Computed values

With DFT-PBEsol, we obtain for MgCu4Sn in F-43m, no. 216 a unit cell volume of 339.1 Å³ and a number of atoms in the cell of 24.
With DFT (r2SCAN), we obtain for Ti6As in P-31m a cell volume V of 129.7 Å³ and a number of formula units Z of 1.
With hybrid DFT (HSE06), we obtain for ordered Sn0.375Si0.125Ge0.5 in Amm2, no. 38 a volume of the conventional unit cell (16 atoms) of 430.4 Å³.
Calculations on CsGeCl3 in P21/m, no. 11 with HSEsol yield a unit cell volume (10 atoms) of 334.6 Å³ and a volume per atom of 33.46 Å³.
With r²SCAN+rVV10, we obtain for CaCdSb2 in P21/m, no. 11 a volume of the unit cell (8 atoms) of 217.6 Å³.
With HSEsol+SOC, we obtain for La2TaNb3Au4 in C222 a unit cell volume of 422.4 Å³ and a number of formula units Z of 2.
With PBE+D3, we obtain for cubic InAs in F-43m, no. 216 a unit cell volume (Z = 4) of 228.2 Å³.
With DFT (r2SCAN), we obtain for RuOsBeO in P3m1 a cell volume (32 atoms) of 332.8 Å³.
Calculations on Cd2SSe in R3m, no. 160 with SevenNet-0 (machine-learned potential) yield a unit cell volume (hexagonal axes) of 337.1 Å³, a number of formula units Z of 3 and a volume per atom of 28.09 Å³.
With MACE-MPA-0 (machine-learned potential), we obtain for Li3Cd in Fm-3m, no. 225 a cell volume V of 298.6 Å³, a number of atoms in the cell of 16 and a volume per atom of 18.66 Å³.
Calculations on Mg2MnWN4 in P63/mmc with DFT (r2SCAN) yield a conventional cell volume of 149.8 Å³, a number of formula units Z of 2 and a volume per atom of 9.360 Å³.
Calculations on In3Bi2 in C2/m, no. 12 with SG4 (remark: doubtful: it relaxed to a cell whose proportions differ from the given one's by over 8%) yield a volume of the unit cell (Z = 2) of 310.3 Å³ and a volume per atom of 31.03 Å³.